formula; space group; method; result
Bi2Se3; C2/m; HSE06+D3; "cell volume V (20 atoms) 557.6 Å³; volume per atom 27.88 Å³"
TaSi5C6; P31m; GFN1-xTB (tight binding); "unit cell volume (Z = 1) 141.5 Å³; volume per atom 11.79 Å³"
CaTe; P6_3/mmc; r²SCAN; "cell volume V 131.8 Å³; number of formula units Z 2"
Mn3Rh4Sn; I4/mmm; r²SCAN; "unit cell volume 234.2 Å³; number of formula units Z 2"